Formula & Symmetry & Theory & Remark & Result \\
\hline
Heusler Pd$_2$TiIn & - & BEEF-vdW & - & magnetic moment 0.00 μB per formula unit \\
ScTiRu$_2$ & P4/mmm, #123 & DFT (PBEsol) & - & total magnetic moment per formula unit 0.00 μB \\
heazlewoodite-type Ni$_3$Se$_2$ & - & DFT (PBE) & - & net magnetic moment 0.00 μB per formula unit \\
Li$_2$Zn$_3$Ga & R$\bar{3}$m, #166 & r2SCAN meta-GGA & - & magnetic moment 0.00 μB per formula unit \\
Mn$_2$FeCoO$_4$ & I$\bar{4}$, #82 & DFT (PBEsol) & not the ground state & net magnetic moment 14.7 μB per formula unit \\
Hf$_4$V$_3$Fe$_3$W$_2$ & R$\bar{3}$m, #166 & BEEF-vdW & another spin order may be lower & magnetic moment 3.60 μB per formula unit \\
Ru2TiSb & I4/mmm & r2SCAN meta-GGA & - & total magnetic moment per formula unit 0.99 μB \\
Ta$_5$O$_8$ & P4/m, #83 & r2SCAN+rVV10 & - & total magnetic moment per formula unit 0.00 μB \\